With a dielectric-dependent hybrid + spin-orbit coupling, we obtain for the Ba0.5Pb0.5Zr0.5Sn0.5O3/LaLuO3 heterojunction, (001) orientation, at the in-plane lattice constant of Ba0.5Pb0.5Zr0.5Sn0.5O3 a calculated energy gap of Ba0.5Pb0.5Zr0.5Sn0.5O3 of 4.588 eV and a calculated energy gap of LaLuO3 of 6.608 eV.

Calculations on In0.25Al0.75N/Al0.3125Ga0.6875N on GaN(0001) with HSE06 + spin-orbit coupling yield a calculated energy gap of In0.25Al0.75N of 3.569 eV and a calculated energy gap of Al0.3125Ga0.6875N of 3.795 eV.

Calculations on In0.25Al0.75N/AlN on Al0.75Ga0.25N(0001) with HSE06 + spin-orbit coupling yield a calculated energy gap of In0.25Al0.75N of 3.54 eV and a calculated energy gap of AlN of 5.50 eV.